Simulation summary

[DFT-PBEsol] CoIr9Ru2 (space group P4/mmm), Co-site Ga, substituted fraction x = 1/4 (remark: doubtful): cell spin magnetic moment = 1.861 μ_B, largest on-site spin moment = 1.184 μ_B
[DFT-PBEsol] NiLaSb (space group F-43m): elastic constant C44 = 25.43 GPa, ν (Hill average) = 0.299, vL (polycrystal) = 4.341 km s⁻¹, S-wave velocity of the polycrystalline material = 2.326 km s⁻¹, Debye characteristic temperature from elastic data = 271.4 K
[DFT (r2SCAN)] Ga12PdDy4 (space group Im-3m), neutral Dy-site vacancy, Dy-rich: E_form = 3.19 eV
[r²SCAN+D3(BJ)] beta-GaSe (space group P63/mmc), Se-site B, substituted fraction x = 1/16: cell parameter a = 3.762 angstrom, c = 15.79 angstrom, average bond length at the dopant site (3 nearest neighbors) = 2.042 angstrom, relative change in volume per atom = -1.625 %
[DFT (r2SCAN)] FeU2Se5 (space group C2/c): E_coh per atom = 4.79 eV/atom, theoretical density = 8.18 g/cm³, ΔHf (incl. SOC) = -1.257 eV/atom
[DFT (r2SCAN)] W2Ti3N6 (space group Cmmm): theoretical density = 8.83 g/cm³, E_coh per atom = 6.53 eV/atom, total density of states (TDOS) at EF = 0.30 per eV per atom
[r²SCAN+U] WTlNaF6 (space group P-31c): effective DOS Nv (T = 300 K) = 1.9e+20 per cm³, energy offset ΔE to the next same-spin valence band = 0.01 eV, energy separation between the spin-up and spin-down valence-band maxima = 2.26 eV
[HSE06+SOC] InxAl1−xAs (x = 0.625)/In0.375Al0.625As0.6875Sb0.3125 interface, coherently strained to (001)-oriented InP: ΔEc (In0.375Al0.625As0.6875Sb0.3125 relative to In0.625Al0.375As) = 0.451 eV, ΔEv (In0.625Al0.375As relative to In0.375Al0.625As0.6875Sb0.3125) = -0.269 eV, calculated bandgap of In0.625Al0.375As = 1.149 eV, calculated bandgap of In0.375Al0.625As0.6875Sb0.3125 = 1.331 eV
[DFT (r2SCAN)] MgNi15Sn4 (space group P4/mmm): net spin magnetisation including spin-orbit coupling = 2.34 μB per formula unit
[DFT (r2SCAN)] TbIr3B2 (space group P6/mmm): Tb 5d contribution to N(EF) in states per eV per Tb atom = 0.17, Ir 5d contribution to N(EF) in states per eV per Ir atom = 0.34, B 2p contribution to N(EF) in states per eV per B atom = 0.13
[r²SCAN+rVV10] Ge2P2Se6 (space group Pc): atomic volume = 25.5 Å^3/atom
[DFT (r2SCAN)] Mo2W2V (space group C2/m): N(EF) including spin-orbit coupling = 0.43 per eV per atom
[DFT (r2SCAN)] YCuO3 (space group Pnma), at 600 K: third-order anharmonic force in classically sampled thermal configurations as a percent of the harmonic force = 22, percentage contribution of four-phonon processes to the scattering of heat-carrying phonons = 8, Wigner coherence term as a percentage of total κL = 11
[PET-OMAD-S (machine-learned potential)] Au4Pd5Mg4 (space group C2/m): polycrystalline shear modulus in the Voigt-Reuss-Hill approximation = 44.14 GPa, Young's modulus E in the Hill approximation = 118.6 GPa, ν (Hill average) = 0.343
[DFT-PBEsol] MoMnF6 (space group R-3): magnetic moment per atom = 0.88 μB per atom
[r²SCAN+SOC] Nb4SrO11 (space group P6322), electrons: maximum PF/τ at 300 K = 15 ×10¹⁰ W/(m K² s), maximum PF/τ at 600 K = 24 ×10¹⁰ W/(m K² s), maximum PF/τ at 900 K = 27 ×10¹⁰ W/(m K² s)